Computed values

Within PBEsol+DMFT, Co1 Ga1 Ge1 Sc2 (space group C2/m, #12) is found to have an electronic heat capacity coefficient γ of 8.480 mJ/(mol K²).